Simulation summary

- hexagonal LuRhSn (P-62m): DFT (r2SCAN) (remark: metallic, and in good metals electrons carry most of the heat) bulk-to-shear modulus ratio 2.53, longitudinal sound velocity 4.13 km s⁻¹, transverse wave speed cT 2.10 km s⁻¹, mean acoustic wave velocity 2.36 km s⁻¹, Debye temperature TD 258 K, κ_min 0.63 W/m·K
- triclinic silver dichromate (Ag2Cr2O7) (P-1): DFT (r2SCAN) bulk-to-shear modulus ratio 3.06, longitudinal sound velocity 3.58 km s⁻¹, transverse wave speed cT 1.71 km s⁻¹, mean acoustic wave velocity 1.92 km s⁻¹, Debye temperature TD 241 K, κ_min 0.69 W/m·K
- Ba2MnTeO6 (Fm-3m): r2SCAN+U bulk-to-shear modulus ratio 1.84, longitudinal sound velocity 5.79 km s⁻¹, transverse wave speed cT 3.25 km s⁻¹, mean acoustic wave velocity 3.62 km s⁻¹, Debye temperature TD 447 K, κ_min 1.2 W/m·K
- tetragonal Zr5Mn4Cu (P4/mmm): DFT (r2SCAN) (remark: metallic, and in good metals electrons carry most of the heat) bulk-to-shear modulus ratio 2.15, longitudinal sound velocity 4.66 km s⁻¹, transverse wave speed cT 2.49 km s⁻¹, mean acoustic wave velocity 2.79 km s⁻¹, Debye temperature TD 312 K, κ_min 0.76 W/m·K
- tetragonal Rh4PdGa5 (P4/mmm): DFT (r2SCAN) (remark: metallic, and in good metals electrons carry most of the heat) bulk-to-shear modulus ratio 3.12, longitudinal sound velocity 5.16 km s⁻¹, transverse wave speed cT 2.45 km s⁻¹, mean acoustic wave velocity 2.75 km s⁻¹, Debye temperature TD 342 K, κ_min 0.97 W/m·K
- Y3Ag3Au2 (P-62m): DFT (r2SCAN) (remark: metallic, and in good metals electrons carry most of the heat) bulk-to-shear modulus ratio 2.72, longitudinal sound velocity 3.67 km s⁻¹, transverse wave speed cT 1.82 km s⁻¹, mean acoustic wave velocity 2.05 km s⁻¹, Debye temperature TD 215 K, κ_min 0.51 W/m·K
- orthorhombic Sc2HfCu4Si4 (Immm): DFT (r2SCAN) (remark: metallic, and in good metals electrons carry most of the heat) bulk-to-shear modulus ratio 1.50, longitudinal sound velocity 6.38 km s⁻¹, transverse wave speed cT 3.79 km s⁻¹, mean acoustic wave velocity 4.19 km s⁻¹, Debye temperature TD 510 K, κ_min 1.3 W/m·K
- orthorhombic CoTe2O5 (Pbcn): r2SCAN+U bulk-to-shear modulus ratio 2.00, longitudinal sound velocity 4.54 km s⁻¹, transverse wave speed cT 2.49 km s⁻¹, mean acoustic wave velocity 2.77 km s⁻¹, Debye temperature TD 337 K, κ_min 0.88 W/m·K